Calculated properties

According to r2SCAN+rVV10, Cs1 I6 In2 Y1 in No. 146 has a Bader partial charge averaged over Cs sites of 0.84 e, a Bader partial charge averaged over Y sites of 1.98 e, a Bader partial charge averaged over In sites of 0.64 e and a Bader partial charge averaged over I sites of -0.68 e.
According to r2SCAN+rVV10, Ba1 Mn1 S4 Sr2 in No. 63 has an E_f of -2.12 eV/atom.
At the SOGGA11 level, C8H6O2 in P21/c (remark: doubtful: it includes the strain energy of another functional's geometry) shows an E_f of -0.12 eV/atom.
At the DFT (r2SCAN) level, AlN (0001) with a Ti3Pt5 overlayer shows an interface energy E_int of 2.25 J/m².
At the DFT (r2SCAN) level, Cr2 H12 Ra3 in No. 164 shows an energy above the convex hull of 0.0 meV/atom, a cohesive energy of 2.71 eV/atom, a D_calc of 5.17 g cm⁻³ and a DFT+SOC formation energy of -0.390 eV/atom.
According to DFT (r2SCAN), O10 Sr4 Ta3 in No. 139 has an interband imaginary permittivity ε″ at 0.5 eV of 13, an interband imaginary permittivity ε″ at 0.75 eV of 23, an interband imaginary permittivity ε″ at 1 eV of 7.0, an interband imaginary permittivity ε″ at 1.25 eV of 1.6, an interband imaginary permittivity ε″ at 1.5 eV of 0.45 and an interband imaginary permittivity ε″ at 2 eV of 0.78.
According to DFT-LDA, Cs1 H3 Na2 in No. 71 has a hole effective mass mh* harmonically averaged over directions of 0.911 mₑ, a Voigt–Reuss–Hill shear modulus of 12.77 GPa, a Young's modulus (Voigt–Reuss–Hill average) of 31.58 GPa, a Hill-averaged Poisson ratio of 0.237 and an aggregate compressional wave velocity VP of 3.634 km/s.
At the DFT (r2SCAN) level, Ba1 F8 Ru1 Tl2 in No. 10 shows a net spin moment of 0.00 Bohr magnetons per atom.
According to r2SCAN+rVV10, ZnSnAs2 (100) covered by AlInAs2 (001) [zincblende (100)], lattice match 3 (remark: not checked against measurements) has a VBO (AlInAs2 relative to ZnSnAs2) of -0.39 eV and a CBO (AlInAs2 relative to ZnSnAs2) of 0.46 eV.
At the DFT (r2SCAN) level, Ge4 Nb1 V1 in No. 12 shows an interband imaginary permittivity ε″ at 0.5 eV of 24, an interband imaginary permittivity ε″ at 0.75 eV of 25, an interband imaginary permittivity ε″ at 1 eV of 26, an interband imaginary permittivity ε″ at 1.25 eV of 29, an interband imaginary permittivity ε″ at 1.5 eV of 32 and an interband imaginary permittivity ε″ at 2 eV of 24.
According to DFT (r2SCAN), Zn migration by the interstitial mechanism in YF3 in Pnma (orthorhombic, charge 0) has a migration energy along [0 1 0] of 0.47 eV and an activation barrier for 3D migration (upper bound) of 0.94 eV.
According to r2SCAN+rVV10 with HSE06 band edges, trigonal SiO2 (10-10) covered by rhombohedral Ga2O3 (01-12) has a VBO (Ga2O3 relative to SiO2) of 0.586 eV and a CBO (Ga2O3 relative to SiO2) of -2.64 eV. Experimentally, the interface of Ga2O3 with SiO2 (amorphous) has a valence band offset of 1 eV (Ga2O3's edge is the higher, film, PECVD SiO2). Experimentally, the interface of SiO2 with Ga2O3 has a conduction band offset of 2.87 eV (SiO2's edge is the higher, ALD-deposited SiO2 film, from valence offset and gaps, XPS).